First-principles data

Crystal	Space group	Theory	Shortest P–O bond length [angstrom]	Shortest Fe–O bond length [angstrom]	Shortest Co–O bond length [angstrom]
CoFeO(PO4)	Pnma	r2SCAN+U	1.52	1.89	2.06